Simulation summary

Q: What does r2SCAN+D3(BJ) give for hafnium triselenide [P2_1/m]?
A: The d_min(Hf–first shell) is 2.701 Å and the longest Hf bond length in the first coordination shell is 2.869 Å.

Q: What does r2SCAN+rVV10 give for Tl4TiO4 [P42/n]?
A: The elastic shear modulus is 5.3 GPa and the Young's modulus (Y) is 14.7 GPa.

Q: What does DFT-r2SCAN give for the (112) face of Ba2Cu3AuSb4 [P-4m2] (CuSb termination above Ba2CuAuSb2)?
A: The outward relaxation of surface Sb atoms relative to the slab center is 0.10 Å and the outward relaxation of surface Cu atoms relative to the slab center is -0.55 Å.

Q: What does DFT-r2SCAN give for ZrO2 with a Pt3Pd overlayer (remark: a learned potential made the glass; this method failed a lab check: effective work function on HfO₂)?
A: The EWF is 5.09 eV.

Task: estimate the DFT-r2SCAN result for NdTl [Pm-3m].
Answer: average on-site force constant of Nd 72 N/m and average on-site force constant of Tl 53 N/m

Task: estimate the DFT-r2SCAN result for the (111) face of ScPd6Cu [Fm-3m].
Answer: surface energy γ 1.45 J m⁻²

Q: What does DFT-r2SCAN give for AgGeTeO6 [C2/c]?
A: The average on-site force constant of Ag is 144 N/m, the average on-site force constant of Ge is 404 N/m, the average on-site force constant of Te is 707 N/m and the average on-site force constant of O is 248 N/m.

Task: estimate the DFT-HSE06 result for the (0001) surface of Ba2La2CoTe2O12 [R-3] (ending in Ba over 3 O, from the bulk band edges).
Answer: VBM depth below vacuum 4.78 eV

Task: estimate the HISS result for Mg4Pt2PdIn [R-3m] (on the lattice of Mg4Pt2PdAg).
Answer: calculated band gap 0.00 eV

Task: estimate the r2SCAN+rVV10 result for calcium iodate [P2_1].
Answer: pressure derivative of the average refractive index (dn/dP) 56.31 10⁻³ per GPa, maximum stress-optic coefficient 30.01 per TPa, maximum M_2 (longitudinal acoustic mode) 137.60 10⁻¹⁵ s³/kg and max. Brillouin FOM (n⁷p²/ρv) 1060.1 10⁻⁹ m² s/kg

Q: What does DFT-r2SCAN give for Sr2Ni3IrGe4 [P-4m2] (remark: metallic, and in good metals electrons carry most of the heat)?
A: The bulk-to-shear modulus ratio is 1.95, the longitudinal acoustic velocity is 4.50 km/s, the shear sound velocity is 2.49 km/s, the Debye velocity is 2.77 km/s, the Debye temperature θ_D is 317 K and the glass limit of κ_lat is 0.78 W m-1 K-1.

Task: estimate the DFT-r2SCAN result for Ca3InN [Pm-3m].
Answer: elastic shear modulus 38 GPa and Young's modulus (Y) 93 GPa